Within r2SCAN, ThSi2-type yttrium disilicide (YSi2) is found to have a phonon entropy at 50 K of 7.8 J/(mol K), a phonon entropy at 100 K of 27.0 J/(mol K), a phonon entropy at 200 K of 61.8 J/(mol K), a phonon entropy at 298 K of 87.6 J/(mol K), a phonon entropy at 600 K of 136.8 J/(mol K) and a phonon entropy at 1000 K of 174.6 J/(mol K). Cu2 P3 Sc2 (C2/m) was studied in r2SCAN, where its ΔE$_{hull}$ equals 34 meV/atom, its cohesive energy (E$_{coh}$) equals 4.72 eV atom⁻¹, its total density of states (TDOS) at E$_{F}$ equals 0.08 per eV per atom, its band value of the electronic specific heat coefficient equals 1.40 mJ/(mol K²) and its density equals 4.63 g cm⁻³. Within r2SCAN, amorphous Fe64B23Y13 (remark: a learned potential made the glass) is found to have a vibrational contribution to the entropy at 300 K of 3.18 k_B per atom and a ZPVE of 47.2 meV/atom. C2 Ga1 Hf4 (Cmcm) was studied in r2SCAN, where its ΔE$_{hull}$ equals 35 meV/atom, its cohesive energy (E$_{coh}$) equals 7.05 eV atom⁻¹, its total density of states (TDOS) at E$_{F}$ equals 0.41 per eV per atom, its band value of the electronic specific heat coefficient equals 6.79 mJ/(mol K²), its density equals 12.19 g cm⁻³ and its E$_{form}$ (SOC) equals -0.834 eV atom⁻¹. Ba2 Bi3 Ga1 (Pmm2) was studied in r2SCAN+rVV10, where its ΔE$_{hull}$ equals 102 meV/atom, its cohesive energy (E$_{coh}$) equals 3.23 eV atom⁻¹, its total density of states (TDOS) at E$_{F}$ equals 0.48 per eV per atom, its band value of the electronic specific heat coefficient equals 6.78 mJ/(mol K²), its density equals 7.24 g cm⁻³ and its E$_{form}$ (SOC) equals -0.711 eV atom⁻¹. Ag2 Cd1 Ge1 Se1 Te3 (Cm) was studied in r2SCAN+rVV10, where its phonon entropy at 50 K equals 84.8 J/(mol K), its phonon entropy at 100 K equals 174.4 J/(mol K), its phonon entropy at 200 K equals 295.2 J/(mol K), its phonon entropy at 298 K equals 371.2 J/(mol K), its phonon entropy at 600 K equals 508.0 J/(mol K) and its phonon entropy at 1000 K equals 609.6 J/(mol K). Au2 In1 Ti3 (P4/mmm) was studied in r2SCAN, where its ΔE$_{hull}$ equals 42 meV/atom, its cohesive energy (E$_{coh}$) equals 4.27 eV atom⁻¹, its total density of states (TDOS) at E$_{F}$ equals 0.68 per eV per atom, its band value of the electronic specific heat coefficient equals 9.60 mJ/(mol K²), its density equals 10.21 g cm⁻³ and its E$_{form}$ (SOC) equals -0.411 eV atom⁻¹. Ba2 Ge3 Ni1 (Fmmm) was studied in r2SCAN, where its ΔE$_{hull}$ equals 38 meV/atom, its cohesive energy (E$_{coh}$) equals 3.97 eV atom⁻¹, its total density of states (TDOS) at E$_{F}$ equals 0.70 per eV per atom, its band value of the electronic specific heat coefficient equals 9.90 mJ/(mol K²) and its density equals 5.81 g cm⁻³. Co1 Pt1 Si1 (P4/nmm) (under uniaxial strain of -0.75% in the [001] direction) was studied in PBEsol+DMFT, where its Sommerfeld coefficient γ equals 7.347 mJ/(mol K²). Within r2SCAN+rVV10, Nb1 O4 Rb4 (I$\bar{4}$) is found to have a ΔE$_{hull}$ of 91 meV/atom, a cohesive energy (E$_{coh}$) of 4.42 eV atom⁻¹, a total density of states (TDOS) at E$_{F}$ of 0.18 per eV per atom, a band value of the electronic specific heat coefficient of 3.87 mJ/(mol K²) and a density of 3.13 g cm⁻³. Mo3 Nb2 Ta1 (Cmm2) was studied in PBEsol+DMFT, where its Sommerfeld coefficient γ equals 10.524 mJ/(mol K²). Co4 Ir1 Ta1 (F$\bar{4}$3m) (under biaxial strain of +0.75% in the (001) plane) was studied in PBEsol+DMFT, where its Sommerfeld coefficient γ equals 76.92 mJ/(mol K²). As2 La2 Ni2 Si1 Sn1 (P4mm) (under biaxial strain of +0.5% in the (001) plane) was studied in PBEsol+DMFT, where its Sommerfeld coefficient γ equals 13.424 mJ/(mol K²). Within PBEsol+DMFT, Rh3Au5 (I-4m2) is found to have a Sommerfeld coefficient γ of 26.896 mJ/(mol K²). Within r2SCAN, As1 Be1 Cs1 O4 (Pna2$_{1}$) is found to have a phonon entropy at 50 K of 21.0 J/(mol K), a phonon entropy at 100 K of 53.2 J/(mol K), a phonon entropy at 200 K of 107.8 J/(mol K), a phonon entropy at 298 K of 152.6 J/(mol K), a phonon entropy at 600 K of 251.3 J/(mol K) and a phonon entropy at 1000 K of 333.9 J/(mol K). Cr1 Ru1 (P6$_{3}$/mmc) was studied in r2SCAN, where its ΔE$_{hull}$ equals 205 meV/atom, its cohesive energy (E$_{coh}$) equals 4.69 eV atom⁻¹, its total density of states (TDOS) at E$_{F}$ equals 0.64 per eV per atom, its band value of the electronic specific heat coefficient equals 3.02 mJ/(mol K²) and its density equals 10.12 g cm⁻³.